Calculated properties

DFT (r2SCAN) predicts that the (001) facet of UCaBa2O6 [P21/c, no. 14] (outermost layer O, subsurface 2 Ba, from the bulk band edges) has a surface ionization potential of 4.2 eV.